| compound | symmetry | theory | result |
|---|---|---|---|
| Mg2Ag3Ga3 | No. 47 | DFT (r2SCAN) | reflectance (λ = 450 nm) 76 %; reflectance (λ = 550 nm) 74 %; reflectance (λ = 633 nm) 72 %; reflectance (λ = 650 nm) 73 % |
| Ti3MoIn2 | No. 65 | DFT (r2SCAN) | reflectance (λ = 450 nm) 53 %; reflectance (λ = 550 nm) 56 %; reflectance (λ = 633 nm) 55 %; reflectance (λ = 650 nm) 54 % |
| BiRh2Te3 | No. 164 | r2SCAN+rVV10 | reflectance (λ = 450 nm) 55 %; reflectance (λ = 550 nm) 55 %; reflectance (λ = 633 nm) 54 %; reflectance (λ = 650 nm) 54 % |
| LaPdPtGa2 | No. 129 | DFT (r2SCAN) | reflectance (λ = 450 nm) 45 %; reflectance (λ = 550 nm) 53 %; reflectance (λ = 633 nm) 62 %; reflectance (λ = 650 nm) 63 % |
| γ-brass Au5Zn8 | - | DFT (r2SCAN) | reflectance (λ = 450 nm) 69 %; reflectance (λ = 550 nm) 72 %; reflectance (λ = 633 nm) 71 %; reflectance (λ = 650 nm) 71 % |
| Y3NiAl3Si2 | No. 189 | DFT (r2SCAN) | reflectance (λ = 450 nm) 49 %; reflectance (λ = 550 nm) 50 %; reflectance (λ = 633 nm) 49 %; reflectance (λ = 650 nm) 50 % |
| ScCoIr | No. 74 | DFT (r2SCAN) | reflectance (λ = 450 nm) 58 %; reflectance (λ = 550 nm) 60 %; reflectance (λ = 633 nm) 61 %; reflectance (λ = 650 nm) 62 % |
| Pd3PtSi4 | No. 6 | DFT (r2SCAN) | reflectance (λ = 450 nm) 49 %; reflectance (λ = 550 nm) 45 %; reflectance (λ = 633 nm) 45 %; reflectance (λ = 650 nm) 45 % |
| CaYAu2In4 | No. 38 | DFT (r2SCAN) | reflectance (λ = 450 nm) 61 %; reflectance (λ = 550 nm) 61 %; reflectance (λ = 633 nm) 60 %; reflectance (λ = 650 nm) 60 % |
| SrAg3Sn | No. 8 | DFT (r2SCAN) | reflectance (λ = 450 nm) 62 %; reflectance (λ = 550 nm) 66 %; reflectance (λ = 633 nm) 63 %; reflectance (λ = 650 nm) 62 % |
| La2RhPd3Ge4 | P-4m2 | DFT (r2SCAN) | reflectance (λ = 450 nm) 43 %; reflectance (λ = 550 nm) 48 %; reflectance (λ = 633 nm) 53 %; reflectance (λ = 650 nm) 55 % |
| Zr4GeC2Sb | P-6m2 | DFT (r2SCAN) | reflectance (λ = 450 nm) 47 %; reflectance (λ = 550 nm) 48 %; reflectance (λ = 633 nm) 51 %; reflectance (λ = 650 nm) 52 % |
| ZrFePt2 | No. 139 | DFT (r2SCAN) | reflectance (λ = 450 nm) 54 %; reflectance (λ = 550 nm) 54 %; reflectance (λ = 633 nm) 57 %; reflectance (λ = 650 nm) 57 % |
| Ta6NbAl | No. 200 | DFT (r2SCAN) | reflectance (λ = 450 nm) 55 %; reflectance (λ = 550 nm) 63 %; reflectance (λ = 633 nm) 63 %; reflectance (λ = 650 nm) 63 % |
| Co2GaGe | No. 123 | DFT (r2SCAN) | reflectance (λ = 450 nm) 48 %; reflectance (λ = 550 nm) 51 %; reflectance (λ = 633 nm) 48 %; reflectance (λ = 650 nm) 47 % |
| Pd5Cu2Zn2 | Cm | DFT (r2SCAN) | reflectance (λ = 450 nm) 55 %; reflectance (λ = 550 nm) 61 %; reflectance (λ = 633 nm) 64 %; reflectance (λ = 650 nm) 65 % |
| V5W4Ru | P4/mmm | DFT (r2SCAN) | reflectance (λ = 450 nm) 57 %; reflectance (λ = 550 nm) 57 %; reflectance (λ = 633 nm) 59 %; reflectance (λ = 650 nm) 60 % |
| CrFe6Ge | No. 200 | DFT (r2SCAN) | reflectance (λ = 450 nm) 57 %; reflectance (λ = 550 nm) 61 %; reflectance (λ = 633 nm) 65 %; reflectance (λ = 650 nm) 65 % |
| Sr2AuSn3 | No. 8 | DFT (r2SCAN) | reflectance (λ = 450 nm) 56 %; reflectance (λ = 550 nm) 54 %; reflectance (λ = 633 nm) 53 %; reflectance (λ = 650 nm) 53 % |
| VRh | Cmmm | DFT (r2SCAN) | reflectance (λ = 450 nm) 62 %; reflectance (λ = 550 nm) 61 %; reflectance (λ = 633 nm) 63 %; reflectance (λ = 650 nm) 63 % |
| MnCoRhAl | No. 216 | DFT (r2SCAN) | reflectance (λ = 450 nm) 52 %; reflectance (λ = 550 nm) 55 %; reflectance (λ = 633 nm) 55 %; reflectance (λ = 650 nm) 54 % |
| Ca2Ir2Sb | C2/c | DFT (r2SCAN) | reflectance (λ = 450 nm) 45 %; reflectance (λ = 550 nm) 42 %; reflectance (λ = 633 nm) 43 %; reflectance (λ = 650 nm) 43 % |
| BaNb4O6 | P4/mmm | DFT (r2SCAN) | reflectance (λ = 450 nm) 31 %; reflectance (λ = 550 nm) 44 %; reflectance (λ = 633 nm) 42 %; reflectance (λ = 650 nm) 41 % |
| La2NiSe | No. 63 | r2SCAN+rVV10 | reflectance (λ = 450 nm) 41 %; reflectance (λ = 550 nm) 45 %; reflectance (λ = 633 nm) 47 %; reflectance (λ = 650 nm) 48 % |
| NbSn | No. 198 | DFT (r2SCAN) | reflectance (λ = 450 nm) 49 %; reflectance (λ = 550 nm) 46 %; reflectance (λ = 633 nm) 49 %; reflectance (λ = 650 nm) 50 % |
| Co8Ir | No. 139 | DFT (r2SCAN) | dip reflectivity R_dip 57 % |
| C10H10AuN2O2S8 | P21/c | r2SCAN+rVV10 | reflectance (λ = 450 nm) 22 %; reflectance (λ = 550 nm) 15 %; reflectance (λ = 633 nm) 21 %; reflectance (λ = 650 nm) 21 % |
| Mg3RhPd2 | No. 123 | DFT (r2SCAN) | reflectance (λ = 450 nm) 53 %; reflectance (λ = 550 nm) 62 %; reflectance (λ = 633 nm) 68 %; reflectance (λ = 650 nm) 69 % |
| Ni3In2Sn | No. 191 | DFT (r2SCAN) | reflectance (λ = 450 nm) 40 %; reflectance (λ = 550 nm) 50 %; reflectance (λ = 633 nm) 63 %; reflectance (λ = 650 nm) 63 % |
| ScPd6Zn5 | No. 65 | DFT (r2SCAN) | reflectance (λ = 450 nm) 50 %; reflectance (λ = 550 nm) 51 %; reflectance (λ = 633 nm) 56 %; reflectance (λ = 650 nm) 58 % |
| Zr5Pb3O | No. 193 | DFT (r2SCAN) | reflectance (λ = 450 nm) 49 %; reflectance (λ = 550 nm) 46 %; reflectance (λ = 633 nm) 48 %; reflectance (λ = 650 nm) 48 % |
| YbNiIn2 | No. 63 | DFT (r2SCAN) | reflectance (λ = 450 nm) 51 %; reflectance (λ = 550 nm) 54 %; reflectance (λ = 633 nm) 49 %; reflectance (λ = 650 nm) 49 % |